First-principles data

formula  space group  method  cell volume V [Å³]  number of atoms in the cell
tetragonal La2RuPd  P4/mmm, tetragonal  LDA  87.68  4